{"formula": "Cr2 Nb4 Si5", "sg": "Ibam", "xc": "DFT-r2SCAN", "zz component of the Cr electric-field-gradient tensor in its principal axis system [×10²¹ V/m²]": 2.34, "η_Q(Cr)": 0.23, "absolute value of the nuclear quadrupole coupling constant of chromium [MHz]": 8.49, "highest pure quadrupole resonance frequency of chromium [MHz]": 4.29}
{"formula": "Cd1 P1 Pt5", "sg": "P4/mmm", "xc": "DFT-r2SCAN", "zz component of the Cd electric-field-gradient tensor in its principal axis system [×10²¹ V/m²]": 1.53, "η_Q(Cd)": 0.00, "zz component of the P electric-field-gradient tensor in its principal axis system [×10²¹ V/m²]": 1.24, "η_Q(P)": 0.00}
{"formula": "Ba5Sr2Ca4", "sg": "C2/m", "xc": "DFT-r2SCAN", "zz component of the Sr electric-field-gradient tensor in its principal axis system [×10²¹ V/m²]": -1.26, "η_Q(Sr)": 0.47, "absolute value of the nuclear quadrupole coupling constant of strontium [MHz]": 9.31, "highest pure quadrupole resonance frequency of strontium [MHz]": 1.52}
{"formula": "Ca2 In1 Ir5 Si2", "sg": "P4/mbm", "xc": "DFT-r2SCAN", "zz component of the Ca electric-field-gradient tensor in its principal axis system [×10²¹ V/m²]": -1.70, "η_Q(Ca)": 0.70, "absolute value of the nuclear quadrupole coupling constant of calcium [MHz]": 1.68, "highest pure quadrupole resonance frequency of calcium [MHz]": 0.341, "zz component of the In electric-field-gradient tensor in its principal axis system [×10²¹ V/m²]": 6.54, "η_Q(In)": 0.00}
{"formula": "Co13 In1 La6", "sg": "I4/mcm", "xc": "DFT-r2SCAN", "zz component of the In electric-field-gradient tensor in its principal axis system [×10²¹ V/m²]": -2.21, "η_Q(In)": 0.00, "absolute value of the nuclear quadrupole coupling constant of indium [MHz]": 41.2, "highest pure quadrupole resonance frequency of indium [MHz]": 6.87}
{"formula": "CsCaYCl6", "sg": "P312", "xc": "r2SCAN+rVV10", "zz component of the Cs electric-field-gradient tensor in its principal axis system [×10²¹ V/m²]": -2.30, "η_Q(Cs)": 0.00, "absolute value of the nuclear quadrupole coupling constant of cesium [MHz]": 0.190, "highest pure quadrupole resonance frequency of cesium [MHz]": 0.041, "zz component of the Ca electric-field-gradient tensor in its principal axis system [×10²¹ V/m²]": 0.175, "η_Q(Ca)": 0.00}
{"formula": "As1 O4 P1", "sg": "Pnma", "xc": "r2SCAN+rVV10", "zz component of the As electric-field-gradient tensor in its principal axis system [×10²¹ V/m²]": -24.4, "η_Q(As)": 0.02, "absolute value of the nuclear quadrupole coupling constant of arsenic [MHz]": 183, "highest pure quadrupole resonance frequency of arsenic [MHz]": 91.6, "zz component of the P electric-field-gradient tensor in its principal axis system [×10²¹ V/m²]": -5.26, "η_Q(P)": 0.30}
{"formula": "N1 Np1 P1", "sg": "Cmcm", "xc": "DFT-r2SCAN", "zz component of the P electric-field-gradient tensor in its principal axis system [×10²¹ V/m²]": 8.35, "η_Q(P)": 0.28, "zz component of the N electric-field-gradient tensor in its principal axis system [×10²¹ V/m²]": -0.29, "η_Q(N)": 0.74, "absolute value of the nuclear quadrupole coupling constant of nitrogen [MHz]": 0.144, "highest pure quadrupole resonance frequency of nitrogen [MHz]": 0.135}
{"formula": "ordered LaPd3Sb0.5P0.5", "sg": "Pmmn", "xc": "DFT-r2SCAN", "zz component of the La electric-field-gradient tensor in its principal axis system [×10²¹ V/m²]": 3.98, "η_Q(La)": 0.03, "absolute value of the nuclear quadrupole coupling constant of lanthanum [MHz]": 19.8, "highest pure quadrupole resonance frequency of lanthanum [MHz]": 4.25, "zz component of the Sb electric-field-gradient tensor in its principal axis system [×10²¹ V/m²]": -6.32, "η_Q(Sb)": 0.98}
{"formula": "As1 Hf2 Se2", "sg": "R-3m", "xc": "r2SCAN+rVV10", "zz component of the Hf electric-field-gradient tensor in its principal axis system [×10²¹ V/m²]": -2.38, "η_Q(Hf)": 0.00, "absolute value of the nuclear quadrupole coupling constant of hafnium [MHz]": 194, "highest pure quadrupole resonance frequency of hafnium [MHz]": 41.5, "zz component of the As electric-field-gradient tensor in its principal axis system [×10²¹ V/m²]": -2.27, "η_Q(As)": 0.00}
{"formula": "Cu8 In3 Zr1", "sg": "R3m", "xc": "DFT-r2SCAN", "zz component of the Zr electric-field-gradient tensor in its principal axis system [×10²¹ V/m²]": -3.16, "η_Q(Zr)": 0.00, "absolute value of the nuclear quadrupole coupling constant of zirconium [MHz]": 13.4, "highest pure quadrupole resonance frequency of zirconium [MHz]": 4.03}
{"formula": "Ga2 Y3", "sg": "P4/mbm", "xc": "DFT-r2SCAN", "zz component of the Ga electric-field-gradient tensor in its principal axis system [×10²¹ V/m²]": -3.03, "η_Q(Ga)": 0.06, "absolute value of the nuclear quadrupole coupling constant of gallium [MHz]": 12.5, "highest pure quadrupole resonance frequency of gallium [MHz]": 6.26}
{"formula": "Ba3ScPu2O9", "sg": "P3m1", "xc": "r2SCAN+U", "zz component of the Sc electric-field-gradient tensor in its principal axis system [×10²¹ V/m²]": 0.36, "η_Q(Sc)": 0.00, "absolute value of the nuclear quadrupole coupling constant of scandium [MHz]": 1.93, "highest pure quadrupole resonance frequency of scandium [MHz]": 0.414}
{"formula": "Co1 Na3 O8 Sc3", "sg": "R-3m", "xc": "r2SCAN+U", "zz component of the Na electric-field-gradient tensor in its principal axis system [×10²¹ V/m²]": -1.24, "η_Q(Na)": 0.10, "absolute value of the nuclear quadrupole coupling constant of sodium [MHz]": 3.11, "highest pure quadrupole resonance frequency of sodium [MHz]": 1.56, "zz component of the Co electric-field-gradient tensor in its principal axis system [×10²¹ V/m²]": 12.1, "η_Q(Co)": 0.00}
{"formula": "Ba1 Ni1 Sr2", "sg": "Pnna", "xc": "DFT-r2SCAN", "zz component of the Ba electric-field-gradient tensor in its principal axis system [×10²¹ V/m²]": -2.84, "η_Q(Ba)": 0.74, "absolute value of the nuclear quadrupole coupling constant of barium [MHz]": 16.2, "highest pure quadrupole resonance frequency of barium [MHz]": 8.81, "zz component of the Sr electric-field-gradient tensor in its principal axis system [×10²¹ V/m²]": 3.18, "η_Q(Sr)": 0.41}
{"formula": "Rb2 S2 Se1 V1", "sg": "C2/m", "xc": "r2SCAN+rVV10", "zz component of the V electric-field-gradient tensor in its principal axis system [×10²¹ V/m²]": 6.06, "η_Q(V)": 0.54, "absolute value of the nuclear quadrupole coupling constant of vanadium [MHz]": 7.62, "highest pure quadrupole resonance frequency of vanadium [MHz]": 1.58, "zz component of the Se electric-field-gradient tensor in its principal axis system [×10²¹ V/m²]": -3.57, "η_Q(Se)": 0.54}